Q: What does GGA-PBE give for PdNdSi (#194)?
A: The unit cell volume (Z = 2) is 130.1 Å³ and the volume per atom is 21.68 Å³.

Q: What does MACE-MPA-0 (machine-learned potential) give for MoRu3Al2 (P4/mmm)?
A: The volume of the conventional unit cell is 84.19 Å³ and the number of formula units Z is 1.

Q: What does GFN1-xTB (tight binding) give for MoWS3Se (#156) (remark: doubtful: it relaxed to a cell whose proportions differ from the given one's by over 8%)?
A: The volume of the unit cell is 106.4 Å³ and the number of atoms in the cell is 6.

Q: What does r²SCAN give for ZnPt5Rh4 (#123)?
A: The cell volume V is 144.4 Å³, the number of atoms in the cell is 10 and the volume per atom is 14.44 Å³.

Q: What does DFT-LDA give for Cd2CaRb2O4 (#12)?
A: The unit cell volume (18 atoms) is 313.8 Å³.

Task: estimate the DFT-LDA result for Al2Cr (#191).
Answer: volume of the unit cell (3 atoms) 39.44 Å³

Task: estimate the r²SCAN result for Al2CoLi (#225).
Answer: volume of the unit cell (Z = 4) 197.0 Å³

Q: What does revTPSS give for CuSe (cupric selenide) (#186)?
A: The cell volume V (4 atoms) is 79.62 Å³ and the volume per atom is 19.90 Å³.

Task: estimate the PET-OMat-S (machine-learned potential) result for CaMnFeAs2 (I-4m2).
Answer: unit cell volume (10 atoms) 177.9 Å³

Task: estimate the GGA-PBEsol result for Rh4Mo (#87).
Answer: volume of the unit cell 138.0 Å³ and number of atoms in the cell 10

Task: estimate the MACE-MPA-0 (machine-learned potential) result for Y2B3C (Imm2).
Answer: unit cell volume (Z = 2) 134.4 Å³ and volume per atom 11.20 Å³

Task: estimate the r²SCAN result for LaSc2NO2 (P-3m1).
Answer: unit cell volume 77.41 Å³ and number of formula units Z 1

Task: estimate the GGA-PBE result for ZrCs4Se4 (#114).
Answer: unit-cell volume 813.1 Å³, number of atoms in the cell 18 and volume per atom 45.17 Å³

Task: estimate the GGA-PBE result for V3Hf (#123).
Answer: unit-cell volume 62.76 Å³, number of formula units Z 1 and volume per atom 15.69 Å³

Task: estimate the MEAM (force field) result for AlN (aluminium nitride) (#225).
Answer: unit cell volume 68.48 Å³ and number of atoms in the cell 8

Task: estimate the r²SCAN result for MoErC2 (#62).
Answer: unit cell volume 203.0 Å³ and number of formula units Z 4

Task: estimate the PET-OMAD-S (machine-learned potential) result for Zn3Hg2S4Te (#160).
Answer: unit cell volume (hexagonal axes) 688.7 Å³ and number of formula units Z 3

Q: What does r²SCAN give for Mg4ScCa (#216)?
A: The volume of the conventional unit cell (24 atoms) is 613.9 Å³ and the volume per atom is 25.58 Å³.

Task: estimate the GGA-PBEsol result for WMoGe4 (#65).
Answer: cell volume 178.5 Å³ and number of formula units Z 2

Task: estimate the r²SCAN result for AlY2 (#140).
Answer: unit-cell volume 339.5 Å³, number of formula units Z 4 and volume per atom 28.30 Å³

Task: estimate the SCAN+rVV10 result for Al2Ni2TaTiSi2 (#25).
Answer: cell volume V 108.2 Å³ and number of formula units Z 1

Task: estimate the r²SCAN result for Ti2CuAl (I4/mmm).
Answer: volume of the unit cell 119.9 Å³ and number of atoms in the cell 8

Q: What does WC give for Fe6BSiGe (#174)?
A: The volume of the conventional unit cell (Z = 1) is 97.57 Å³.

Q: What does vdW-DF3-opt2 give for Ba2ReH7 (Cm)?
A: The unit cell volume (20 atoms) is 282.9 Å³.